At the r²SCAN level, TiTa₂Fe₃ (space group P4/mmm) shows a rigidity modulus of 88.8 GPa, a Young's modulus (Y) of 229 GPa, a lateral contraction ratio ν of 0.29, a mass density of 11.4 g/cm^3, a modulus of hydrostatic compression of 180 GPa and a Ranganathan–Ostoja-Starzewski anisotropy index of 0.08.
According to r²SCAN, Sc3Ti4WTc4Ru4 (space group Fm-3m) has a rigidity modulus of 83 GPa and a Young's modulus (Y) of 220 GPa.
At the r²SCAN level, Ba₃LaTa₂O₉ (space group P3̄m1) shows a rigidity modulus of 61.0 GPa, a Young's modulus (Y) of 159 GPa, a lateral contraction ratio ν of 0.31, a mass density of 7.53 g/cm^3, a modulus of hydrostatic compression of 134 GPa and a Ranganathan–Ostoja-Starzewski anisotropy index of 0.92.
At the r²SCAN level, Hf₃Zr₃PtBi₂ (space group P6̄2m) shows a rigidity modulus of 63.4 GPa, a Young's modulus (Y) of 162 GPa, a lateral contraction ratio ν of 0.28, a mass density of 11.7 g/cm^3, a modulus of hydrostatic compression of 121 GPa and a Ranganathan–Ostoja-Starzewski anisotropy index of 0.18.
At the r²SCAN level, AgMgIrF₆ (space group P3̄1c) shows a rigidity modulus of 16.0 GPa, a Young's modulus (Y) of 43.7 GPa, a lateral contraction ratio ν of 0.37, a mass density of 5.73 g/cm^3, a modulus of hydrostatic compression of 50.7 GPa and a Ranganathan–Ostoja-Starzewski anisotropy index of 0.73.
According to r²SCAN, Y2Pt3InSi4 (space group P-4m2) has a rigidity modulus of 47.0 GPa, a Young's modulus (Y) of 127 GPa, a lateral contraction ratio ν of 0.35, a mass density of 9.17 g/cm^3, a modulus of hydrostatic compression of 143 GPa and a Ranganathan–Ostoja-Starzewski anisotropy index of 0.37.
At the r²SCAN level, Nb₁₀Ge₆C (space group P3̄1m) shows a rigidity modulus of 109 GPa, a Young's modulus (Y) of 277 GPa, a lateral contraction ratio ν of 0.27, a mass density of 8.44 g/cm^3, a modulus of hydrostatic compression of 197 GPa and a Ranganathan–Ostoja-Starzewski anisotropy index of 0.08.
According to r²SCAN, LaY₃Ag₄ (space group P4/mmm) has a rigidity modulus of 25.0 GPa, a Young's modulus (Y) of 66.8 GPa, a lateral contraction ratio ν of 0.33, a mass density of 7.00 g/cm^3, a modulus of hydrostatic compression of 67.2 GPa and a Ranganathan–Ostoja-Starzewski anisotropy index of 0.16.
According to r²SCAN, V6Cr2Ga (space group C2/m) has a rigidity modulus of 64.3 GPa, a Young's modulus (Y) of 164 GPa, a lateral contraction ratio ν of 0.27, a mass density of 6.64 g/cm^3, a modulus of hydrostatic compression of 119 GPa and a Ranganathan–Ostoja-Starzewski anisotropy index of 0.20.
According to r²SCAN, CuAl2-type Ta₂Ni (space group I4/mcm) has a rigidity modulus of 98.2 GPa, a Young's modulus (Y) of 258 GPa, a lateral contraction ratio ν of 0.31, a mass density of 15.1 g/cm^3, a modulus of hydrostatic compression of 232 GPa and a Ranganathan–Ostoja-Starzewski anisotropy index of 0.18.
According to r²SCAN, NaYRuH₆ (space group F4̄3m) has a rigidity modulus of 48.6 GPa, a Young's modulus (Y) of 119 GPa, a lateral contraction ratio ν of 0.22, a mass density of 4.25 g/cm^3, a modulus of hydrostatic compression of 71.2 GPa and a Ranganathan–Ostoja-Starzewski anisotropy index of 0.01.
According to r²SCAN, Ti₄AlC₃ (space group P6₃/mmc) has a rigidity modulus of 149 GPa, a Young's modulus (Y) of 352 GPa, a lateral contraction ratio ν of 0.18, a mass density of 4.38 g/cm^3, a modulus of hydrostatic compression of 182 GPa and a Ranganathan–Ostoja-Starzewski anisotropy index of 0.04.
According to r²SCAN, zinc fluosilicate (ZnSiF₆) (space group R3̄) has a rigidity modulus of 39 GPa and a Young's modulus (Y) of 88 GPa.
According to r²SCAN, Y₃In₅ (space group Cmcm) has a rigidity modulus of 27.5 GPa, a Young's modulus (Y) of 72.1 GPa, a lateral contraction ratio ν of 0.31, a mass density of 6.77 g/cm^3, a modulus of hydrostatic compression of 63.1 GPa and a Ranganathan–Ostoja-Starzewski anisotropy index of 0.27.
According to r²SCAN, CsSrMnCrN₄ (space group P2₁/m) has a rigidity modulus of 17 GPa and a Young's modulus (Y) of 45 GPa.
According to r2SCAN+rVV10, BaMgTe2 (space group R-3m) has a rigidity modulus of 19 GPa and a Young's modulus (Y) of 49 GPa.
At the r2SCAN+U level, CsBa₂Cr₂F₁₁ (space group I4/mmm) shows a rigidity modulus of 17.0 GPa, a Young's modulus (Y) of 45.1 GPa, a lateral contraction ratio ν of 0.32, a mass density of 4.34 g/cm^3, a modulus of hydrostatic compression of 41.0 GPa and a Ranganathan–Ostoja-Starzewski anisotropy index of 0.56.
At the r²SCAN level, Heusler PrAg₂In shows a rigidity modulus of 23 GPa and a Young's modulus (Y) of 64 GPa.
According to r²SCAN, copper(II) diphosphate (Cu₂P₂O₇) (space group Fdd2) has a rigidity modulus of 48 GPa and a Young's modulus (Y) of 127 GPa.
At the r²SCAN level, PtIn₄ (space group P4/mmm) shows a rigidity modulus of 17.8 GPa, a Young's modulus (Y) of 49.0 GPa, a lateral contraction ratio ν of 0.38, a mass density of 8.76 g/cm^3, a modulus of hydrostatic compression of 65.9 GPa and a Ranganathan–Ostoja-Starzewski anisotropy index of 2.5.
According to r²SCAN, SrBi₂ScO₆ (space group R3) has a rigidity modulus of 30.6 GPa, a Young's modulus (Y) of 84.0 GPa, a lateral contraction ratio ν of 0.37, a mass density of 7.09 g/cm^3, a modulus of hydrostatic compression of 107 GPa and a Ranganathan–Ostoja-Starzewski anisotropy index of 0.81.
According to r²SCAN, La3Ag3Au2 (space group P-62m) has a rigidity modulus of 21.2 GPa, a Young's modulus (Y) of 57.5 GPa, a lateral contraction ratio ν of 0.36, a mass density of 9.22 g/cm^3, a modulus of hydrostatic compression of 67.3 GPa and a Ranganathan–Ostoja-Starzewski anisotropy index of 0.11.
According to r2SCAN+rVV10, MgAl₂TeSe₃ (space group R3m) has a rigidity modulus of 20 GPa and a Young's modulus (Y) of 49 GPa.
According to r²SCAN, Tb₃Ag₃Ga₈ (space group Immm) has a rigidity modulus of 51.1 GPa, a Young's modulus (Y) of 129 GPa, a lateral contraction ratio ν of 0.26, a mass density of 8.58 g/cm^3, a modulus of hydrostatic compression of 89.3 GPa and a Ranganathan–Ostoja-Starzewski anisotropy index of 0.31.